Computed values

Compound	Space group	Case	Functional	Share of the lattice thermal conductivity that is tunnelling between modes at 300 K by the Boltzmann equation in a learned potential [%]	Share of the heat-carrying phonons' scattering that is by four-phonon collisions at 300 K by the Boltzmann equation in a learned potential [%]	Free path beyond which half of the heat is carried at 300 K by the Boltzmann equation in a learned potential [nm]	Lattice thermal conductivity along a at 300 K by the Boltzmann equation in a learned potential [W/(m K)]	Lattice thermal conductivity along b at 300 K by the Boltzmann equation in a learned potential [W/(m K)]	Lattice thermal conductivity along c at 300 K by the Boltzmann equation in a learned potential [W/(m K)]
Sr2CaHgHf2ZrTiO12	P1	temperature: 300	Boltzmann equation in PET-MAD, on a structure that the potential relaxed and DFT didn't	44.27	10.6	2.2	1.62	1.78	1.68
ScBO3	R-3c	temperature: 300	Boltzmann equation in PET-MAD, on a structure that the potential relaxed and DFT didn't	3.00	6.0	27.8	16.08	16.08	17.08
Rb2Na2InAl3Bi4Sb12	Pm	temperature: 300	Boltzmann equation in PET-MAD, on a structure that the potential relaxed and DFT didn't	20.93	20.9	6.7	0.24	0.92	0.24
Cd4Se3S	Pmn21	temperature: 300	Boltzmann equation in PET-MAD, on a structure that the potential relaxed and DFT didn't	2.00	36.0	221.3	5.48	6.80	7.06